DFT results

At the r²SCAN level, Mg2Zn2SiN4 (space group Cmcm) shows a formation energy per atom of -0.71 eV atom⁻¹.